With r2SCAN+rVV10 with HSE06 band edges, we obtain for Fm-3m CaSe(100) covered by I4/mmm Ba2ZnN2(001) a valence band offset E_v(film) − E_v(substrate) of -0.0920 eV and a conduction band offset E_c(film) − E_c(substrate) of -1.75 eV.
With r2SCAN, we obtain for SrPd2Al9 (space group P6/mmm) a DOS at the Fermi level of 0.32 per eV per atom.
With r2SCAN, we obtain for Ni6GaSi (space group P4/mmm) a Si 3p orbital occupancy per atom of 3.0 and a Si 3p-band center vs. E_F (occupied states) of -5.10 eV.
With r2SCAN+rVV10, we obtain for C28H30N4O2S2 (space group P-1) an electron effective mass along a direction 13° from the reciprocal axis c* of 0.79 mₑ, an electron effective mass along a direction 10° from [100] of 7.0 mₑ and an electron effective mass at 2° from the normal to the ac plane of 26 mₑ.
Calculations on CaHBr2 (space group C2/m) with r2SCAN+rVV10 yield a m_h at 6° to the (100) plane normal of 1.2 mₑ, a hole effective mass along the b axis of 4.1 mₑ and an effective mass of holes at 6° to the c-axis of 5.3 mₑ.
With r2SCAN+rVV10, we obtain for Y2Ag2TeSe3 (space group Cm) an energy separation ΔE to the next valence band of 0.46 eV.
With r2SCAN+rVV10, we obtain for Ba3MnPuS6 (space group R-3c) a DOS at the Fermi level of 0.38 per eV per atom.
Calculations on La3Ga4Al2 (space group C2/m) with r2SCAN yield an average Bader volume of La of 24.6 Å3, an average Bader volume of Ga of 28.0 Å3 and an average Bader volume of Al of 17.1 Å3.
Calculations on Li2AuTaSe2S2 (space group Fmm2) with HSE06 yield a formation energy of -0.90 eV atom⁻¹.
Calculations on Fe on Ga's site in InGa3N4 (space group P-43m) with r2SCAN with HSE06 band edges yield an unpaired electron number in the q = +1 state of 4 and an unpaired electron number in the q = 0 state of 5.
Calculations on Cr on Zr's site in SrZrO3 (space group Pnma) with HSE06 yield a (+/2+) CTL above the VBM of 0.56 eV, a (+/2+) CTL below the CBM of 4.75 eV, a (0/+) CTL above the VBM of 1.12 eV, a (0/+) CTL below the CBM of 4.19 eV, a (-/0) CTL above the VBM of 1.76 eV and a (-/0) CTL below the CBM of 3.56 eV.
Calculations on Sr2Si5N8 (space group Pmn21) with r2SCAN shifted to the HSE06 gap yield a refractive index along the a axis at 589 nm of 2.05, a refractive index along the b axis at 589 nm of 2.08 and a refractive index along the c axis at 589 nm of 2.05.
Calculations on I incorporated on the Te sublattice in InSiTe3 (space group C2/m) (lattice site 4i, frac. coords [0.25, 0, 0.26]) with r2SCAN+rVV10 with HSE06 band edges (remark: further charges may be stable) yield a (0/+) CTL above the VBM of 1.07 eV and a (0/+) CTL below the CBM of 0.03 eV.
With BLYP, we obtain for Cs2Li2HfSe4 (space group C222) a calculated max. energy gap near E_F of 2.905 eV and a calculated ε(lowest unoccupied) − ε(highest occupied) of 2.905 eV.
With r2SCAN+rVV10 with HSE06 band edges, we obtain for P-42m AgIn5Se8(001) on F-43m GaAs(110) a valence band offset E_v(film) − E_v(substrate) of -0.293 eV and a conduction band offset E_c(film) − E_c(substrate) of -0.418 eV.
With r2SCAN, we obtain for LaAl3Si2 (space group P6/mmm) an elastic stiffness constant C11 of 140 GPa, an elastic stiffness constant C12 of 42.5 GPa, an elastic stiffness constant C13 of 65.3 GPa, an elastic stiffness constant C33 of 153 GPa and an elastic stiffness constant C44 of 44.0 GPa.
With HSE06, we obtain for L12 Fe3Ge a lowest q = 0 optical phonon frequency ν_opt (minus sign if imaginary) of 195.5 cm⁻¹.
Calculations on Pt2Ga2Ge (space group P-3m1) with r2SCAN yield a formation energy of -0.45 eV atom⁻¹.
Calculations on Mg3Cu2In (space group P4/mmm) with LDA yield a lowest q = 0 optical phonon frequency ν_opt (minus sign if imaginary) of 58.23 cm⁻¹.
With r2SCAN, we obtain for Ba2SnS3F2 (space group Pnma) a band-gap shift per unit pressure of 5.6 meV/GPa, a calculated band-gap deformation potential dE_g/d ln V of -0.24 eV, a calculated derivative of the smallest direct gap with respect to ln V of -0.24 eV and a B of 42.7 GPa.
With PET-OMat-S (machine-learned potential), we obtain for Cu4SnGeS6 (space group Cm) (+3% biaxial strain in the (100) plane) a lowest q = 0 optical phonon frequency ν_opt (minus sign if imaginary) of 52.77 cm⁻¹.
With r2SCAN, we obtain for TiPdZn (space group P63/mmc) a bare conduction-electron plasma energy E_p of 3.66 eV, an unscreened plasma energy (minimum over polarisation directions) of 3.34 eV, a ħω of the lowest plasmon of 12.50 eV, a plasmonic figure of merit −ε′/ε″ at 633 nm of 0.26, a solar absorptance α_s (opaque) of 39 % and a visible light transmission (VLT) through a 10 nm film of 19 %.
Calculations on KHS (space group P21/m) (-2.4% biaxial strain in the (001) plane) with LDA (remark: doubtful: it relaxed to a cell whose proportions differ from the given one's by over 8%) yield a calculated minimum direct energy gap of 3.334 eV.
With r2SCAN, we obtain for Sc4PdGe3 (space group Pmm2) a Sc 3d orbital occupancy per atom of 1.8, a Sc 3d-band center vs. E_F (occupied states) of -1.83 eV, a Pd 4d orbital occupancy per atom of 9.2, a Pd 4d-band center vs. E_F (occupied states) of -3.66 eV, a Ge 4s orbital occupancy per atom of 1.4 and a Ge 4s-band center vs. E_F (occupied states) of -8.83 eV.